Calculations on Mn2RhPd [Cmmm] with r2SCAN yield a formation energy of -0.47 eV/atom.
Calculations on the V 2p3/2 core level of NaCaVF6 [P42nm] with r2SCAN+U yield a binding energy from the valence band top of 515.02 eV.
Calculations on Bi/GaAs(110) with r2SCAN with HSE06 band edges (remark: this method failed a lab check: a barrier's change between two contacts on one III–V crystal; this method failed a lab check: a barrier's change between two nitrides or other such compounds on Si or Ge) yield an electron barrier of 0.74 eV and a hole barrier of 0.49 eV. In the lab, Bi on GaAs shows a Schottky barrier for electrons of 0.89 eV (300 K) and a Schottky barrier for holes of 0.61 eV (p-type, I-V).
With r2SCAN and r2SCAN+rVV10, we obtain for RbNdSe2 [R-3m] an electronic permittivity of 5.04, an ionic permittivity of 7.09, a refractive index of 2.25, a birefringence of 0.300, a reflectance below the gap of 0.147 and an electronic polarisability of 17.7 Å³ per formula unit.
With r2SCAN-L, we obtain for MgAgAs-type TiPtGe (3 GPa) a calculated band gap of 0.97 eV.
With r2SCAN, we obtain for Mg2CuAu8 [Immm] an electrons per atom (filled shells, Cu 3d) of 9.8, a band centre from the Fermi level (filled shells, Cu 3d) of -2.44 eV, an electrons per atom (filled shells, Au 5d) of 9.8 and a band centre from the Fermi level (filled shells, Au 5d) of -4.48 eV.
With r2SCAN, we obtain for Zr3MoN5 [C2/m] a formation energy of -1.44 eV/atom.
Calculations on a-Hf0.52Sc0.48O1.09N0.45 with r2SCAN+rVV10 (remark: a learned potential made the glass) yield a harmonic heat capacity (100 K) of 0.138 J/(g K), a harmonic heat capacity (150 K) of 0.212 J/(g K), a harmonic heat capacity (200 K) of 0.271 J/(g K), a harmonic heat capacity (250 K) of 0.315 J/(g K), a harmonic heat capacity (300 K) of 0.347 J/(g K) and a harmonic heat capacity (400 K) of 0.387 J/(g K).
Calculations on Lu_Hf-Sc_Hf in m-hafnium(IV) oxide with HSE06 (remark: the host may rearrange around Lu_Hf–Sc_Hf(+2)) yield a net spin moment (charge +2) of 2 μB.
Calculations on ZrSi(001) on BaGeF6(01-12) with r2SCAN+rVV10 with HSE06 band edges (remark: this method failed a lab check: a barrier's change between two metals on one substrate) yield an electron barrier of 1.26 eV and a hole barrier of 7.29 eV.
With SevenNet-0 (machine-learned potential), we obtain for MgIn2N [P63/mmc] an elastic constant C44 of 4.54 GPa, a Poisson's ratio (Hill average) of 0.394, a longitudinal speed of sound in a polycrystal of 2.775 km/s, a transverse speed of sound in a polycrystal of 1.161 km/s and an elastic Debye temperature of 144.3 K.
Calculations on HfV2F8 [C2/m] with r2SCAN+U yield a mean Bader basin volume (Hf) of 9.8 Å³, a mean Bader basin volume (V) of 10.6 Å³ and a mean Bader basin volume (F) of 14.3 Å³.
Calculations on a-In2O3-Al2O3-MgO (molar ratio 71.6:11.9:16.5) with r2SCAN+rVV10 (remark: a learned potential made the glass) yield a density of 6.18 g/cm³.
With r2SCAN, we obtain for BaNi3Au2 [P6/mmm] an elastic constant (C11) of 148 GPa, an elastic constant (C12) of 71.8 GPa, an elastic constant (C13) of 71.7 GPa, an elastic constant (C33) of 187 GPa and an elastic constant (C44) of 49.5 GPa.
With r2SCAN, we obtain for Hf6C2N3 [P-31m] a states at Fermi level with spin-orbit coupling of 0.24 per eV per atom and a cohesive energy with spin-orbit coupling of 7.37 eV/atom.
With r2SCAN+rVV10, we obtain for Tl6PaCl12 [R-3] a states at the Fermi level per eV per atom of its element (Tl 6s) of 0.64, a states at the Fermi level per eV per atom of its element (Tl 6p) of 0.096, a states at the Fermi level per eV per atom of its element (Pa 6d) of 0.045, a states at the Fermi level per eV per atom of its element (Pa 5f) of 0.095 and a states at the Fermi level per eV per atom of its element (Cl 3p) of 0.53.
Calculations on Y3Au2Zn (110) [P4/mmm] (7.5 Å thick) with PBEsol (remark: doubtful) yield a density of states within about 0.2 eV of the Fermi level of 1.012 states/eV per atom.
With r2SCAN+rVV10, we obtain for a-Si0.7Mg0.3O0.52N0.78 (remark: a learned potential made the glass; this method failed its lab check; its conductivities tend to be low) a Allen-Feldman thermal conductivity at 300 K of 1.24 W/(m K) and a thermal diffusivity at 300 K of 0.571 mm²/s.
With r2SCAN, we obtain for AgCuSe2 [P42/ncm] a volume of 26.0 Å³/atom.
With r2SCAN, we obtain for Zr3O [R32] (T = 300 K) a frequency below which heat is carried (50%) of 80 cm-1 and a frequency below which heat is carried (90%) of 143 cm-1.
With r2SCAN+U, we obtain for CrP4O11 [P21/c] an electrons per atom (filled shells, Cr 3d) of 4.3, a band centre from the valence band top (filled shells, Cr 3d) of -1.60 eV, an electrons per atom (filled shells, P 3p) of 0.8, a band centre from the valence band top (filled shells, P 3p) of -8.10 eV, an electrons per atom (filled shells, O 2p) of 4.6 and a band centre from the valence band top (filled shells, O 2p) of -6.25 eV.
With r2SCAN+rVV10, we obtain for ordered CsNa0.5Li0.5Te [P-4m2] an energy above hull of 16 meV/atom, a cohesive energy of 2.79 eV/atom, a density of 4.09 g/cm³ and a formation energy with spin-orbit coupling of -1.235 eV/atom.
With HSE06 with spin–orbit coupling, we obtain for n-type carriers in Hf2ZrN4 [Cmcm] a highest power factor over relaxation time (300 K) of 5.3 ×10¹⁰ W/(m K² s), a highest power factor over relaxation time (600 K) of 13 ×10¹⁰ W/(m K² s) and a highest power factor over relaxation time (900 K) of 21 ×10¹⁰ W/(m K² s).
Calculations on Zr4MoN4 [I4/m] (-0.75% equibiaxial strain in (001)) with LDA yield a density of states within about 0.2 eV of the Fermi level of 0.226 states/eV per atom.